DFT results

At the r²SCAN level, Ni8Ag5ZnIn16 [P3m1, No. 156] shows a total magnetic moment of 0.00 μB/formula unit.

According to r²SCAN, CuSe [F-43m] has a total magnetic moment of 0.00 μB/formula unit.

According to r²SCAN, corundum-type V2O3 (remark: the magnetic order is undecided) has a total magnetic moment of 0.00 μB/formula unit.

According to r²SCAN, YAu3Zn2 [P6_3/mmc, No. 194] has a total magnetic moment of 0.00 μB/formula unit.

At the r²SCAN level, CuPSe [Cc, No. 9] shows a total magnetic moment of 0.00 μB/formula unit.

According to SCAN, TiTaAg2 [P4/mmm, No. 123] (remark: another spin order may be lower) has a total magnetic moment of 0.93 μB/formula unit.

At the PBEsol level, BaMn2Sb2 [I4/mmm, No. 139] (remark: not the ground state) shows a total magnetic moment of 7.08 μB/formula unit.

According to r²SCAN, Ti3W2Si3O [P6_3/mcm, No. 193] has a total magnetic moment of 0.00 μB/formula unit.

At the r²SCAN level, hexagonal WN [P-6m2, No. 187] shows a total magnetic moment of 0.00 μB/formula unit.

At the PBE level, LuNiB4 [Pbam, No. 55] shows a total magnetic moment of 0.00 μB/formula unit.

According to HSE06, pyrochroite H2MnO2 [P-3m1] (remark: not the ground state) has a total magnetic moment of 5.0 μB/formula unit.

According to r²SCAN+rVV10, MgCdTe2 [P-4m2] has a total magnetic moment of 0.00 μB/formula unit.

At the rev-vdW-DF2 level, V2SSe3 [Pmn21] (remark: another spin order may be lower) shows a total magnetic moment of 0.96 μB/formula unit.

At the r²SCANh level, BaTi6O13 [C2/m, No. 12] shows a total magnetic moment of 0.00 μB/formula unit.

According to HSE06, Cs2InAlF6 [Fm-3m] has a total magnetic moment of 0.00 μB/formula unit.

According to PBEsol+U, CdV2P4O14 [P-1] has a total magnetic moment of 4.00 μB/formula unit.

According to r²SCAN, Ca3Pt2Al3 [Cmcm] has a total magnetic moment of 0.00 μB/formula unit.

At the PBE level, MgTaRu2 [Fm-3m, No. 225] shows a total magnetic moment of 0.00 μB/formula unit.

At the r²SCAN level, NaCr3Al4O12 [R-3, No. 148] (remark: another spin order may be lower) shows a total magnetic moment of 7.0 μB/formula unit.

According to r²SCAN, GdNiB4 [Cmmm, No. 65] (remark: the magnetic order is undecided) has a total magnetic moment of 0.00 μB/formula unit.

At the r²SCAN+U level, CaAgVO4 [Pnma] shows a total magnetic moment of 0.00 μB/formula unit.

At the HSE03 level, FeVO3 [R3c, No. 161] (remark: other calculations of this phase find no net moment) shows a total magnetic moment of 7.00 μB/formula unit.

At the r²SCAN+U level, CsKCoO3 [Cmcm, No. 63] shows a total magnetic moment of 0.00 μB/formula unit.

At the r²SCAN level, Cu5O2(AsO4)2 [P-1, No. 2] shows a total magnetic moment of 0.00 μB/formula unit.